compound & symmetry & theory & result \\
\hline
Ba$_{3}$CrN$_{3}$ & P6$_{3}$/m & DFT (PBE) & unit cell volume (14 atoms) 334.6 Å³; volume per atom 23.90 Å³ \\
PbHgSe$_{2}$ & R3m & DFT (LDA) & volume of the conventional unit cell (hexagonal axes) 361.9 Å³; number of formula units Z 3 \\
FeNiB$_{2}$ & Pmmn & DFT (r2SCAN) & unit cell volume 63.52 Å³; number of atoms in the cell 8; volume per atom 7.940 Å³ \\
YNbO4 & P-4m2 & r²SCAN+D3(BJ)-ATM & unit cell volume 68.30 Å³; number of formula units Z 1 \\
palmierite (potassium lead sulfate) & - & DFT (r2SCAN) & unit cell volume (hexagonal axes, Z = 3) 544.8 Å³ \\
Cs$_{2}$SnCl$_{3}$I & I4mm & DFT (LDA) & cell volume V 520.9 Å³; number of atoms in the cell 14 \\
LaTaN$_{2}$O & Fmmm & MACE-MPA-0 (machine-learned potential) & unit-cell volume 533.1 Å³; number of formula units Z 8 \\
Rb3LuV2O8 & P-3m1 & DFT (r2SCAN) & unit-cell volume 239.7 Å³; number of formula units Z 1 \\
Ni$_{2}$GeSi & Pmn2$_{1}$ & DFT (PBE) & cell volume 103.8 Å³; number of formula units Z 2 \\
WSeTe & P$\bar{3}$m1 & rev-vdW-DF2 & cell volume (12 atoms) 276.7 Å³; volume per atom 23.06 Å³ \\
ZnNbF$_{6}$ & P$\bar{1}$ & DFT (r2SCAN) & cell volume V 109.5 Å³; number of formula units Z 1 \\
In$_{2}$Al$_{3}$NAs$_{4}$ & Cm & PBE+D3(BJ) & unit cell volume (Z = 2) 442.2 Å³ \\